DFT results

1. VCu$_3$O$_3$Te (space group R3m): DFT (PBEsol) (remark: without LO-TO splitting) highest zone-center phonon 718 cm⁻¹
2. Sc$_5$P$_3$ (space group P6$_3$/mcm): r2SCAN meta-GGA (remark: metallic, and in good metals electrons carry most of the heat) bulk over shear modulus 1.44, longitudinal sound speed 7.42 km/s, transverse sound speed 4.45 km/s, mean sound speed 4.93 km/s, Debye temperature 560 K, minimum lattice thermal conductivity 1.3 W/(m K)
3. Y4Au3Zn (space group Pmm2), neutral Zn interstitial, 32-atom cell, from the pure elements: r2SCAN meta-GGA formation energy 0.64 eV
4. sulvanite-type copper tantalum telluride, T = 300 K: r²SCAN+rVV10 frequency below which heat is carried in 100 nm grains (50%) 40 cm-1, frequency below which heat is carried in 100 nm grains (90%) 87 cm-1
5. GeAs$_2$Se$_4$ (space group R$\bar{3}$m): r²SCAN+D4 barrier to sliding 1.70 meV/Å², barrier to sliding, at the harder gap if there are two 1.70 meV/Å²
6. Ba2MnHfSe5 (space group Cmc2_1, orthorhombic): r²SCAN+rVV10 mean on site force constant (Ba) 74 N/m, mean on site force constant (Mn) 109 N/m, mean on site force constant (Hf) 126 N/m, mean on site force constant (Se) 97 N/m
7. Sr2NiAsN (space group P4/mmm): r2SCAN meta-GGA interband ε2 (0.5 eV) 3.9, interband ε2 (0.75 eV) 4.6, interband ε2 (1 eV) 5.1, interband ε2 (1.25 eV) 4.1, interband ε2 (1.5 eV) 3.1, interband ε2 (2 eV) 2.2
8. Pm-3m ZrIr3(100) on Fm-3m PbS(100): r²SCAN+rVV10 with HSE06 band edges (remark: this method failed a lab check: a barrier's change between two metals on one substrate) hole barrier 0.21 eV
9. Na$_6$IF$_{12}$ (space group R$\bar{3}$): r2SCAN meta-GGA nearest neighbours (I–F) 1.93 Å, nearest neighbours (Na–F) 2.19 Å
10. Sn$_3$Ga$_4$MgSr$_2$ (space group P$\bar{4}$m2): r2SCAN meta-GGA interband ε2 (3 eV) 19, interband ε2 (5 eV) 4.5
11. BaSi$_6$ON$_8$ (space group Imm2), n-type carriers: r²SCAN+SOC highest power factor over relaxation time (300 K) 19 ×10¹⁰ W/(m K² s), highest power factor over relaxation time (600 K) 39 ×10¹⁰ W/(m K² s), highest power factor over relaxation time (900 K) 48 ×10¹⁰ W/(m K² s)
12. FeNaO$_3$ (space group Cmcm): r2SCAN meta-GGA bulk modulus 122 GPa
13. FeNbO$_4$ (ferric niobate) (space group Pnc2): r²SCAN+U shear modulus 76.7 GPa, Young's modulus 203 GPa, Poisson ratio 0.32, density 5.38 g/cm³, hydrostatic bulk modulus 190 GPa, universal anisotropy index 0.23
14. InAgSiS$_4$ (space group I$\bar{4}$): r2SCAN meta-GGA elastic constant (C11) 52.9 GPa, elastic constant (C12) 22.3 GPa, elastic constant (C13) 34.8 GPa, elastic constant (C33) 51.9 GPa, elastic constant (C44) 21.4 GPa, elastic constant (C66) 16.4 GPa
15. K2Sc2TeS6 (space group C2/m): r²SCAN+rVV10 energy above hull 6 meV/atom, cohesive energy 4.33 eV/atom, density 2.93 g/cm³, formation energy with spin-orbit coupling -1.489 eV/atom
16. ScIn5Al6O18 (space group Pmc21): r2SCAN meta-GGA volume 9.7 Å³ per atom
17. Ga$_2$AgMg$_4$ (space group Cmmm): r2SCAN meta-GGA volume 20.0 Å³ per atom
18. Ga$_2$PtIrCa (space group P4/nmm): r2SCAN meta-GGA resistivity times mean free path along worst axis 29.7 ×10⁻¹⁶ Ω m²
19. PdRb$_2$Sb$_2$ (space group Cmcm): r²SCAN+rVV10 electrons per atom (filled shells, Sb 5p) 3.8, band centre from the valence band top (filled shells, Sb 5p) -1.73 eV
20. Sr2PdCuAl4 (space group Amm2): r2SCAN meta-GGA elastic constant (C44) 28.1 GPa, elastic constant (C55) 28.0 GPa, elastic constant (C66) 60.2 GPa
21. C$_{13}$H$_{12}$N$_4$O$_7$ (space group P$\bar{1}$): r²SCAN+rVV10 energy above hull 355 meV/atom, cohesive energy 4.93 eV/atom, density 1.64 g/cm³
22. BiK$_2$SbTe$_4$ (space group R$\bar{3}$m): r²SCAN+rVV10 density 5.34 g/cm³, energy above competing phases 1 meV/atom, cohesive energy 2.82 eV/atom
23. NiNb$_6$C$_4$ (space group Cmcm): r2SCAN meta-GGA electrons per atom (filled shells, Nb 4d) 4.0, band centre from the Fermi level (filled shells, Nb 4d) -3.51 eV, electrons per atom (filled shells, Ni 3d) 8.7, band centre from the Fermi level (filled shells, Ni 3d) -2.41 eV, electrons per atom (filled shells, C 2p) 3.2, band centre from the Fermi level (filled shells, C 2p) -4.47 eV
24. InNaFr$_2$Cl$_6$ (space group Fm$\bar{3}$m): HSEsol magnetic moment 0.00 μB per atom
25. hexagonal Nb$_2$GaC(10$\bar{1}$0) on top of tetragonal SnO$_2$(110): r²SCAN+rVV10 shortest distance across 1.99 Å, interface dipole -1.77 eV
26. Ir$_2$Fe (space group Cm): r2SCAN meta-GGA bulk modulus 290 GPa
27. Pt$_6$FeY (space group P4/mmm): r2SCAN meta-GGA mean interband ε2 from 800 to 2500 nm 40
28. AcSnF7 (space group P21): r2SCAN meta-GGA hole mass (along b) 5.2 m_e
29. PdMn$_3$ (space group Pm$\bar{3}$n): r2SCAN meta-GGA shear modulus 59 GPa, Young's modulus 149 GPa
30. SiO$_2$(001) [P4$_1$2$_1$2] on top of tetragonal ZnP$_2$(001): r²SCAN+rVV10 work of separation 1.72 J/m², shortest distance across 1.95 Å, interface dipole 2.08 eV
31. CrBa$_2$SbO$_6$ (space group C2/m), keeping the Sr$_2$CrSbO$_6$ lattice: HISS largest spin moment on one atom 2.574 μB
32. Dy2Cu2In (space group P4/mbm): r2SCAN meta-GGA electrons per atom (filled shells, Dy 5d) 2.3, band centre from the Fermi level (filled shells, Dy 5d) -2.17 eV, electrons per atom (filled shells, Cu 3d) 9.7, band centre from the Fermi level (filled shells, Cu 3d) -3.40 eV, electrons per atom (filled shells, In 5s) 1.2, band centre from the Fermi level (filled shells, In 5s) -5.78 eV